First-principles data

r2SCAN+D4 gives (As$_{4}$S$_{4}$)$_{2}$(SBr$_{2}$) in P1 a cell volume V of 533.0 Å³ and a number of atoms in the cell of 19. r2SCAN gives Ga13Sn3 in Amm2 a unit cell volume of 648.3 Å³, a number of formula units Z of 2 and a volume per atom of 20.26 Å³. PBE predicts that WTiSi$_{2}$ in P$\bar{6}$m2 has a cell volume of 60.07 Å³ and a number of formula units Z of 1. BEEF-vdW predicts that hexagonal Laves phase ScFe$_{2}$ in P6$_{3}$/mmc has a cell volume V (12 atoms) of 173.9 Å³. HSE06 gives Ba3Eu3Ca2Mg4 in I4/mmm (remark: not the ground state) a cell volume of 1033 Å³ and a number of formula units Z of 2. HSE06 predicts that Ba$_{4}$SSe$_{3}$ in Cmmm has a volume of the unit cell of 568.2 Å³ and a number of atoms in the cell of 16. r2SCAN gives KSr$_{3}$Zn$_{2}$ in P4mm a volume of the conventional unit cell (6 atoms) of 237.6 Å³. r2SCAN gives Co$_{2}$NiBe$_{5}$ in P4/mmm a conventional cell volume of 67.12 Å³ and a number of atoms in the cell of 8.